First-principles data

At the DFT-r2SCAN level, Ba3GeO in Pnma shows a unit cell volume of 621.0 Å³ and a number of atoms in the cell of 20.
According to DFT-r2SCAN, HfMo3C3 in Pm-3m has a unit cell volume of 83.30 Å³ and a number of atoms in the cell of 7.
At the rigid-ion Morse (force field) level, Ba2GeO4 in Ama2 shows a unit cell volume (Z = 4) of 522.5 Å³.
At the r²SCAN+U level, GaVO3 in Cmcm shows a unit cell volume of 201.8 Å³, a number of formula units Z of 4 and a volume per atom of 10.09 Å³.
According to r²SCAN+rVV10, (C6H8N4)I2 in C2/m has a unit cell volume of 494.8 Å³ and a number of formula units Z of 2.
At the DFT-r2SCAN level, Ta2Fe2BiSb in P-4m2 shows a unit cell volume of 106.8 Å³ and a number of atoms in the cell of 6.
According to r²SCAN+SOC, AuAg4 in I4/m has a unit cell volume (Z = 2) of 172.6 Å³.
According to DFT-r2SCAN, CuPdO2 in Pmmm has a unit cell volume of 46.68 Å³ and a number of formula units Z of 1.
At the DFT-r2SCAN level, NiHf2N2 in I4/mmm shows a unit cell volume of 116.8 Å³, a number of formula units Z of 2 and a volume per atom of 11.68 Å³.
According to SevenNet-0 (machine-learned potential), TlCrF6 in R-3 has a unit cell volume (hexagonal axes) of 380.8 Å³, a number of atoms in the cell of 24 and a volume per atom of 15.86 Å³.
According to DFT-PBE, TiCoAs in Pnma has a unit cell volume (Z = 4) of 163.1 Å³.
According to HSEsol, K8Ba8Nb8TeS31 in Pm has a unit cell volume (56 atoms) of 1588 Å³.